hexagonal TiMo2AlC2 in P6_3/mmc | r²SCAN | electrical resistivity along the a axis at 300 K 44 uOhm cm | c-axis resistivity at 300 K 100 uOhm cm